DFT results

formula  space group  functional  result
monoclinic Zr-Cr-Mn compound Zr2Cr3Mn  C2/m, No. 12  r²SCAN+SOC  Zr orbital magnetic moment (spin quantization axis along b) 0.005 μB
orthorhombic VCrB4 (vanadium chromium boride)  Immm, No. 71  r²SCAN+SOC  V orbital moment for magnetization along the a axis -0.008 μB; V orbital magnetic moment (spin quantization axis along b) -0.008 μB